First-principles data

Q: What does r2SCAN+rVV10 give for the BaZnF4(010)/cubic SrZrO3(110) interface?
A: The work of separation is 0.93 J m⁻², the minimum atom–atom distance between film and substrate is 2.32 Å and the interface dipole barrier is -1.28 eV.

Task: estimate the r2SCAN+rVV10 result for the α-W(100)/Mo(100) interface, fit 4.
Answer: work of separation 8.63 J m⁻², minimum atom–atom distance between film and substrate 2.73 Å and work function difference (W minus Mo) 0.336 eV

Task: estimate the r2SCAN+rVV10 result for Im-3m Mo(111) on Fm-3m Ni(111).
Answer: work of separation 4.13 J m⁻², minimum atom–atom distance between film and substrate 2.42 Å and work function difference (Mo minus Ni) -0.962 eV

Task: estimate the r2SCAN+rVV10 result for the BaSe(100)/PbSe(100) interface.
Answer: work of separation 0.49 J m⁻², minimum atom–atom distance between film and substrate 3.24 Å and interface dipole barrier -0.79 eV

Q: What does r2SCAN+rVV10 give for R-3m NaYS2(10-14) on F-43m SiGe(110)?
A: The work of separation is 0.687 J m⁻², the minimum atom–atom distance between film and substrate is 2.32 Å and the interface dipole barrier is -1.91 eV.

Task: estimate the r2SCAN+rVV10 result for the wurtzite-type BeO(10−10)/W(110) interface (remark: this method failed a lab check: a work of adhesion's change between two substrates).
Answer: work of separation 1.14 J m⁻², min(W_sep, 2γ_metal) 1.14 J m⁻² and wetting angle 135 °

Q: What does r2SCAN+rVV10 give for F-43m BN(100) on Fm-3m CaSe(100)?
A: The work of separation is 0.61 J m⁻², the minimum atom–atom distance between film and substrate is 2.22 Å and the interface dipole barrier is 1.11 eV.

Task: estimate the r2SCAN+rVV10 result for the AlInN2(010) [wurtzite (10-10)]/InN(11-20) interface, fit 2.
Answer: work of separation 1.74 J m⁻², minimum atom–atom distance between film and substrate 1.56 Å and interface dipole barrier -0.325 eV

Q: What does r2SCAN+rVV10 give for the Al(100)/CdZnTe2(100) [zincblende (110)] interface, fit 3 (remark: this method failed a lab check: work of separation)?
A: The work of separation is 0.562 J m⁻².

Task: estimate the r2SCAN+rVV10 result for the Rh(100)/Zr3Ge(110) interface, fit 4.
Answer: work of separation 5.82 J m⁻², minimum atom–atom distance between film and substrate 2.47 Å and work function difference (Rh minus Zr3Ge) 1.43 eV

Q: What does r2SCAN+rVV10 give for the Rb2Se3(110)/AgScO2(01-12) interface?
A: The work of separation is 0.492 J m⁻², the minimum atom–atom distance between film and substrate is 2.72 Å and the interface dipole barrier is -0.826 eV.

Task: estimate the r2SCAN+rVV10 result for the hexagonal NbN(10-10)/Cs2PtCl6(100) interface (remark: this method failed a lab check: work of separation).
Answer: work of separation 0.194 J m⁻²

Task: estimate the r2SCAN+rVV10 result for the LiH(100)/InP(110) interface.
Answer: work of separation 0.510 J m⁻², minimum atom–atom distance between film and substrate 1.93 Å and interface dipole barrier -1.88 eV

Task: estimate the r2SCAN+rVV10 result for the MgB2(10-11)/PaAs(100) interface.
Answer: work of separation 1.97 J m⁻², minimum atom–atom distance between film and substrate 2.19 Å and work function difference (MgB2 minus PaAs) 0.286 eV

Q: What does r2SCAN+rVV10 give for the MgCl2(0001)/CuCl(110) interface?
A: The work of separation is 0.150 J m⁻², the minimum atom–atom distance between film and substrate is 3.27 Å and the interface dipole barrier is 0.0673 eV.

Q: What does r2SCAN+rVV10 give for the sinoite-type Si2N2O(110)/Mo(110) interface (remark: this method failed its lab check)?
A: The work of separation is 2.44 J m⁻², the min(W_sep, 2γ_metal) is 2.44 J m⁻² and the wetting angle is 106 °.

Task: estimate the r2SCAN+rVV10 result for Fm-3m Rh2P(100) on Cmcm ZrSi(010).
Answer: work of separation 6.21 J m⁻², minimum atom–atom distance between film and substrate 2.38 Å and work function difference (Rh2P minus ZrSi) 0.278 eV

Task: estimate the r2SCAN+rVV10 result for bilayer PtTeSe (remark: this method failed a lab check: work of separation).
Answer: work of separation 0.384 J m⁻²

Q: What does r2SCAN+rVV10 give for the Ag3PSe4(010)/InSe(0001) [P-6m2] interface?
A: The work of separation is 0.26 J m⁻², the minimum atom–atom distance between film and substrate is 3.52 Å and the interface dipole barrier is 0.12 eV.

Q: What does r2SCAN+rVV10 give for Fm-3m PbSe(100) on Fd-3m Ge(100)?
A: The work of separation is 0.742 J m⁻², the minimum atom–atom distance between film and substrate is 2.45 Å and the interface dipole barrier is -0.265 eV.

Task: estimate the r2SCAN+rVV10 result for the Zr(10-11)/ThGe(100) interface.
Answer: work of separation 2.84 J m⁻², minimum atom–atom distance between film and substrate 2.75 Å and work function difference (Zr minus ThGe) 0.08 eV

Q: What does r2SCAN+rVV10 give for Fm-3m NbC(100) on R-3m GeSb2Te4(0001) (remark: this method failed a lab check: work of separation)?
A: The work of separation is 0.61 J m⁻².

Task: estimate the r2SCAN+rVV10 result for the hexagonal YSi2(10-10)/RuS2(100) interface (remark: this method failed a lab check: work of separation).
Answer: work of separation 2.34 J m⁻²

Task: estimate the r2SCAN+rVV10 result for the TaIr3(100)/AlSb(100) interface (remark: this method failed a lab check: work of separation).
Answer: work of separation 3.56 J m⁻²

Task: estimate the r2SCAN+rVV10 result for Pnma Pd3B(001) on F-43m ZnTe(110) (remark: this method failed a lab check: work of separation).
Answer: work of separation 1.35 J m⁻²

Q: What does r2SCAN+rVV10 give for the NaCl(100)/cubic GeTe(100) interface?
A: The work of separation is 0.248 J m⁻², the minimum atom–atom distance between film and substrate is 3.44 Å and the interface dipole barrier is -0.204 eV.

Q: What does r2SCAN+rVV10 give for the BeO(11-20)/ZnTe(110) interface?
A: The work of separation is 0.19 J m⁻², the minimum atom–atom distance between film and substrate is 3.17 Å and the interface dipole barrier is -0.09 eV.

Task: estimate the r2SCAN+rVV10 result for the Nb(110)/BaAgSb(10-10) interface (remark: this method failed a lab check: work of separation).
Answer: work of separation 1.91 J m⁻²

Task: estimate the r2SCAN+rVV10 result for R-3 Mo3Te4(10-11) on Fm-3m NdSb(100).
Answer: work of separation 0.682 J m⁻², minimum atom–atom distance between film and substrate 3.13 Å and work function difference (Mo3Te4 minus NdSb) 1.10 eV

Q: What does r2SCAN+rVV10 give for the CuAl2(110)/ilmenite-type CaSnO3(0001) interface (remark: this method failed a lab check: work of separation)?
A: The work of separation is 0.92 J m⁻².

Task: estimate the r2SCAN+rVV10 result for the Sc2C(0001)/TiN(100) interface, fit 2.
Answer: work of separation 2.37 J m⁻², minimum atom–atom distance between film and substrate 2.25 Å and work function difference (Sc2C minus TiN) 1.26 eV

Task: estimate the r2SCAN+rVV10 result for the X1 oxyorthosilicate-type La2SiO5(−101)/Pd(001) interface (remark: this method failed a lab check: a work of adhesion's change between two substrates).
Answer: work of separation 1.18 J m⁻², min(W_sep, 2γ_metal) 1.18 J m⁻² and wetting angle 116 °